## CaHfO3 (calcium hafnate) in R-3, rhombohedral
r²SCAN results
volume of the unit cell (hexagonal axes): 403.9 Å³
number of formula units Z: 6

## CaPbPt6O8 in Pm-3, cubic
GGA-PBE results
unit cell volume: 205.6 Å³
number of atoms in the cell: 16

## rutile HfO2 in P42/mnm
r²SCAN results
unit cell volume (Z = 2): 74.30 Å³

## hexagonal close-packed strontium
DFT-LDA results
unit cell volume (2 atoms): 97.48 Å³

## Ta8AsS in C2/m
r²SCAN results
volume of the unit cell: 703.6 Å³
number of formula units Z: 4

## Sc6Zn6In2Sn in C2/m, monoclinic
GGA-PBEsol results
cell volume: 560.6 Å³
number of formula units Z: 2

## KAlSn in Pnma, orthorhombic
r²SCAN results
volume of the conventional unit cell: 332.5 Å³
number of atoms in the cell: 12

## NiBe in Pm-3m
GGA-PBEsol results
cell volume V (Z = 1): 17.24 Å³
volume per atom: 8.620 Å³

## BaMg2Bi2 in P-3m1, trigonal
DFT-LDA results
unit-cell volume: 161.7 Å³
number of formula units Z: 1

## InGaAl4N6 in Cm
PET-MAD-S 1.6 (machine-learned potential) results
conventional cell volume: 273.2 Å³
number of formula units Z: 2

## δ-Pd2Al3 in P-3m1
EAM (force field) results
volume of the conventional unit cell (Z = 1): 88.51 Å³
volume per atom: 17.70 Å³

## In2MgHfSe4 in P-3m1, trigonal
GGA-PBEsol results
conventional cell volume (8 atoms): 211.5 Å³

## CaMg2As2 in P-3m1
PBEsol+D3(BJ) results
volume of the unit cell (Z = 1): 111.0 Å³
volume per atom: 22.20 Å³

## TiP (titanium phosphide) in P63/mmc, hexagonal
PET-MAD-S 1.6 (machine-learned potential) results
remark: doubtful: it relaxed to a cell whose proportions differ from the given one's by over 8%
unit cell volume: 61.62 Å³
number of atoms in the cell: 4
volume per atom: 15.41 Å³

## InAl2NP2 in Imm2, orthorhombic
PBEsol+D3(BJ) results
cell volume (12 atoms): 213.1 Å³

## C7H5F2NO in P21
r2SCAN+D3(BJ)-ATM results
unit cell volume (32 atoms): 316.0 Å³
volume per atom: 9.876 Å³